Calculated properties

DFT-r2SCAN predicts that Rb2NaIrO6 (Fm-3m) has a cohesive energy per atom with spin-orbit coupling (SOC) of 3.73 eV per atom. DFT-r2SCAN gives NaCuPtO4 (Imma, orthorhombic) a cohesive energy per atom with spin-orbit coupling (SOC) of 4.03 eV per atom. DFT-r2SCAN gives CaPtV2O8 (P-3m1, trigonal) a cohesive energy per atom with spin-orbit coupling (SOC) of 5.47 eV per atom. DFT-r2SCAN predicts that La2TaO4Cl3 (Pmmn, orthorhombic) has a cohesive energy per atom with spin-orbit coupling (SOC) of 6.27 eV per atom. DFT-r2SCAN gives sodium tetratungstate (Na2W4O13) (P-1, triclinic) a cohesive energy per atom with spin-orbit coupling (SOC) of 5.98 eV per atom. r2SCAN+rVV10 gives TaP4S5Cl5 (P-1) a cohesive energy per atom with spin-orbit coupling (SOC) of 3.70 eV per atom. r2SCAN+rVV10 gives HfNb6Cl18 (R-3, rhombohedral) a cohesive energy per atom with spin-orbit coupling (SOC) of 4.51 eV per atom.